Within DFT (r2SCAN), ScZrIrAg (F-43m) is found to have a density of states at the Fermi energy including spin-orbit interaction of 0.79 per eV per atom. Y5Ir2Pd (I4/mcm) was studied in DFT (r2SCAN), where its density of states at the Fermi energy including spin-orbit interaction equals 0.86 per eV per atom. Within r²SCAN+rVV10, IrLa2Te (No. 166) is found to have a density of states at the Fermi energy including spin-orbit interaction of 0.68 per eV per atom. PtPd2Hf (No. 123) was studied in DFT (r2SCAN), where its density of states at the Fermi energy including spin-orbit interaction equals 0.10 per eV per atom. Hf2S3 (No. 9) was studied in DFT (r2SCAN), where its density of states at the Fermi energy including spin-orbit interaction equals 0.42 per eV per atom and its cohesive energy with SOC equals 5.93 eV/atom. Within DFT (r2SCAN), La2Ga6Sn (P-3m1) is found to have a density of states at the Fermi energy including spin-orbit interaction of 0.37 per eV per atom. Within DFT (r2SCAN), AuPd9Sc2 (No. 123) is found to have a density of states at the Fermi energy including spin-orbit interaction of 0.86 per eV per atom. Sn3CuPd4La2 (No. 115) was studied in DFT (r2SCAN), where its density of states at the Fermi energy including spin-orbit interaction equals 0.57 per eV per atom.